DFT (r2SCAN) gives epsilon-Bi2O3 [Pccn] a Bi-projected ⟨ω_ph⟩ of 109 1/cm and an O-projected ⟨ω_ph⟩ of 380 1/cm.

DFT (r2SCAN) gives Ba2CaCu3F14 [C2/c] an electric field gradient V_zz at Ba of 4.46 ×10²¹ V/m², an asymmetry parameter of the electric field gradient at Ba of 0.56, a Ba quadrupolar coupling constant C_Q (absolute value) of 25.5 MHz, a highest Ba NQR frequency of 13.4 MHz, an electric field gradient V_zz at Ca of 2.28 ×10²¹ V/m² and an asymmetry parameter of the electric field gradient at Ca of 0.88.

PBEsol+D3(BJ) predicts that PbZn3S2Se2 [Cmm2] (remark: doubtful: it relaxed to a cell whose proportions differ from the given one's by over 8%) has a V/N of 22.1 Å³/atom.

r2SCAN with HSE06 band edges predicts that hydrogen at an interstitial site (H_i) in monoclinic Bi4Ti3O12 (under the most favorable growth conditions for the defect) (remark: further charges may be stable) has a defect formation energy at the valence band maximum (q = +1) of -1.49 eV and a defect formation energy at the valence band maximum (q = -1) of 4.96 eV.

r2SCAN+rVV10 predicts that Ag2SnTe3 [Cmc2_1] (at a temperature of 300 K) has a lattice thermal conductivity κ_L of an individual 100 nm crystallite along the a axis of 0.48 W/m·K, a single-grain lattice thermal conductivity κ_l (b axis, 100 nm grain) of 0.44 W/m·K and a c-axis κ_ph within one 100 nm crystallite of 0.53 W/m·K.

PBEsol on HSE06 bands with spin–orbit coupling gives free holes in rocksalt MgSe a drift mobility at 300 K of 27 cm²/Vs, a weighted mobility μ_w at 300 K of 49 cm²/Vs, a D(300 K) of 0.70 cm²/s, a momentum relaxation time at 300 K of 14 fs, a percent of resistivity from LA and TA phonons (rounded to the nearest 5%) of 10 and a transport effective mass at 300 K of 0.92 m₀.

DFT (r2SCAN) gives Fe3NiB2 [Fmm2] a largest site-resolved magnetic moment of 2.56 μ_B, a net magnetization of 1.60 T, an abs((N_↑ − N_↓)/(N_↑ + N_↓)) at E_F of 43 % and an energy of the lowest non-ferromagnetic order relative to the ferromagnetic state of 121.3 meV per magnetic atom.

DFT (r2SCAN) gives La5Ta2O12 [C2/m] a separation of the two highest valence bands in the VBM spin channel of 2.86 eV.

DFT (r2SCAN) predicts that Ca2LaAu [Pnma] has an electric field gradient V_zz at Ca of 1.68 ×10²¹ V/m², a Ca quadrupolar coupling constant C_Q (absolute value) of 1.66 MHz, a highest Ca NQR frequency of 0.336 MHz and an electric field gradient V_zz at La of -5.66 ×10²¹ V/m².

DFT (r2SCAN) gives MgIn2Ga2 [P4/mbm] an ε_2 at 3 eV excluding the intraband (Drude) term of 6.8 and an ε_2 at 5 eV excluding the intraband (Drude) term of 1.6.

DFT (r2SCAN) gives FeBON [P4/nmm] an ε_2 at 3 eV excluding the intraband (Drude) term of 8.6 and an ε_2 at 5 eV excluding the intraband (Drude) term of 3.2.

hybrid DFT (HSE06) predicts that SrSbS4 [P-1] (+1.5% (001) biaxial strain) has a calculated band-gap energy of 1.85 eV.

DFT (r2SCAN) predicts that Mg2Si2As3P [C2] has a lattice vibrational free energy at 50 K of 45 meV per atom, a lattice vibrational free energy at 100 K of 43 meV per atom, a lattice vibrational free energy at 200 K of 29 meV per atom, a lattice vibrational free energy at 298 K of 6 meV per atom, a lattice vibrational free energy at 600 K of -105 meV per atom and a lattice vibrational free energy at 1000 K of -311 meV per atom.

DFT (r2SCAN) predicts that EuCo9Si2 [I41/amd] has a maximum ρλ over the transport axes of 20.4 ×10⁻¹⁶ Ω m² and a degree of spin polarization of the current of 67 %.

DFT (r2SCAN) gives NbRhGe [F-43m] (remark: signs depend on the cell's orientation) an e14 component of the piezoelectric stress tensor of -0.12 C m⁻².

DFT (r2SCAN) predicts that Cu8Ge [I4/mmm] has an average Bader volume of Cu of 11.5 Å3 and an average Bader volume of Ge of 14.4 Å3.